{"compound": "SrNiF6", "space_group": "R-3m", "system": "-4.5% biaxial strain in the (11-20) plane", "method": "DFT (r2SCAN)", "lowest zone-centre optic mode frequency (negative when imaginary) [cm^-1]": -64.19, "average high-frequency dielectric constant": 3.107, "polarization-averaged long-wavelength refractive index": 1.763}
{"compound": "(100)-oriented CsTl2NbTe4 surface", "space_group": "I-42m, #121", "system": "16.4 Å thick film", "method": "DFT (PBEsol)", "computed band gap [eV]": 1.21}
{"compound": "Sr2NiPd3As4", "space_group": "P-4m2, #115", "method": "DFT (r2SCAN)", "interband contribution to ε2 at 0.5 eV": 77, "interband contribution to ε2 at 0.75 eV": 41, "interband contribution to ε2 at 1 eV": 36, "interband contribution to ε2 at 1.25 eV": 23, "interband contribution to ε2 at 1.5 eV": 12, "interband contribution to ε2 at 2 eV": 8.1}
{"compound": "LiYPt2Ga2", "space_group": "P-3m1, #164", "method": "DFT (r2SCAN)", "Ga NQR frequency ν_NQR (highest line) [MHz]": 18.5}
{"compound": "Fe12P5", "space_group": "R32, #155", "method": "DFT (r2SCAN)", "net magnetization [μ_B/atom]": 1.43}
{"compound": "(010)-oriented CuCd2GaS4 surface", "space_group": "Cm, #8", "system": "9.7 Å thick film", "method": "DFT-LDA", "CBM depth below vacuum [eV]": 4.43}
{"compound": "cubic Rb2PbCl6(110) deposited on cubic InP(110)", "method": "r²SCAN+rVV10 with HSE06 band edges", "valence band offset ΔEv (positive if lower in InP) [eV]": -2.11, "conduction band offset ΔEc (positive if lower in InP) [eV]": -1.21}
{"compound": "(100)-oriented Cs2PbBr4 surface", "space_group": "C2/m, #12", "system": "18.7 Å thick film", "method": "HISS+SOC", "computed direct band gap [eV]": 3.690}
{"compound": "CuMg6ZnO8", "space_group": "P4/mmm, #123", "method": "DFT (r2SCAN)", "stiffness matrix element C11 [GPa]": 293, "stiffness matrix element C12 [GPa]": 112, "stiffness matrix element C13 [GPa]": 114, "stiffness matrix element C33 [GPa]": 303, "stiffness matrix element C44 [GPa]": 136, "stiffness matrix element C66 [GPa]": 134}
{"compound": "Ga2VMoO6", "space_group": "C2/c, #15", "system": "T/K = 300", "method": "r²SCAN+U", "lattice thermal conductivity κL [W/m-K]": 13, "lattice thermal conductivity κ_pure of isotopically pure material [W/m-K]": 13, "lattice thermal conductivity at a grain size of 100 nm [W/m-K]": 7.0, "phonon thermal diffusivity [mm²/s]": 5.2, "ρc_v [MJ/(m³ K)]": 2.50, "heat-capacity-weighted anharmonic linewidth (% of frequency)": 1.0}
{"compound": "(10-10)-oriented TaMnGe surface", "space_group": "P-62m, #189", "system": "terminated by half a plane of Mn over TaMnGe and, on the other side, terminated by half a plane of Mn over Ge", "method": "DFT (r2SCAN)", "average surface energy of the two slab faces [J/m²]": 2.20, "mean tensile surface stress averaged over in-plane directions [N/m]": 1.9}
{"compound": "Ta2Nb2AsN3", "space_group": "Pmm2, #25", "system": "(001) biaxial strain, ε = +0.8%", "method": "BEEF-vdW", "E_strain [meV per atom]": 2.521, "average in-plane stress (tensile positive) [GPa]": 4.170}
{"compound": "MgHgTe2", "space_group": "P-4m2", "system": "+0.5% biaxial strain in the (001) plane", "method": "B3LYP+SOC", "computed direct band gap [eV]": 1.215, "E_strain [meV per atom]": 0.236, "average in-plane stress (tensile positive) [GPa]": 0.207}
{"compound": "MgCdHgSe3", "space_group": "Imm2", "method": "DFT (r2SCAN)", "directionally averaged hole effective mass (harmonic mean) [mₑ]": 0.266}
{"compound": "La2Ni9Ge", "space_group": "Cmmm, #65", "method": "DFT (r2SCAN)", "magnetic polarization J [T]": 0.10, "spin polarization ratio at the Fermi level [%]": -52}
{"compound": "Sr3Y4O9", "space_group": "R3", "method": "DFT (PBEsol)", "E_form [eV atom⁻¹]": -3.33}
{"compound": "film of FeMg on a-Al2O3", "method": "r²SCAN with HSE06 band edges", "remark": "a learned potential made the glass; doubtful", "Schottky barrier Φp [eV]": 4.809}
{"compound": "perovskite potassium zinc fluoride", "method": "DFT (r2SCAN)", "strongest infrared line wavenumber [cm^-1]": 190, "intensity of the strongest infrared line [km/mol]": 486, "total IR intensity [km/mol]": 1029, "frequency of the highest polar LO mode [cm^-1]": 497}
{"compound": "inverse spinel magnesium gallate", "space_group": "Imma, #74", "system": "T/K = 300", "method": "DFT (r2SCAN)", "lattice thermal conductivity κL [W/m-K]": 30, "lattice thermal conductivity κ_pure of isotopically pure material [W/m-K]": 30, "lattice thermal conductivity at a grain size of 100 nm [W/m-K]": 12, "phonon thermal diffusivity [mm²/s]": 10, "ρc_v [MJ/(m³ K)]": 2.99, "heat-capacity-weighted anharmonic linewidth (% of frequency)": 1.1, "experiment": "MgGa2O4 (spinel, Fd-3m): thermal conductivity = 16.26 W/(m K) (single crystal, 298 K)"}
{"compound": "LiTaSiO5", "space_group": "P2_1/c, #14", "method": "DFT (r2SCAN)", "energy above the convex hull [meV per atom]": 0.0, "cohesive energy per atom [eV atom⁻¹]": 6.54, "volumetric mass density [g/cc]": 5.15, "formation energy per atom including spin-orbit coupling [eV atom⁻¹]": -2.984}
{"compound": "CrPt2Sn4", "space_group": "R-3m", "method": "DFT (r2SCAN)", "on-site magnetic moment m_Cr [μ_B]": 3.56}
{"compound": "(010)-oriented MgHf3Pt2 surface", "space_group": "Pmc2_1, #26", "system": "8.0 Å thick film", "method": "MS1", "remark": "doubtful: it includes the strain energy of another functional's geometry", "surface energy per unit area [J/m²]": 1.64}
{"compound": "chalcopyrite zinc silicon nitride", "method": "DFT (r2SCAN)", "volume per atom [Å3/atom]": 10.2}
{"compound": "HfF4", "space_group": "Fdd2", "method": "HSE06+BSE", "Eb^exc of the direct-exciton ground state [eV]": 3.771, "spectral position of the lowest-energy bright exciton [eV]": 7.325, "589 nm refractive index with excitonic contributions included": 1.523}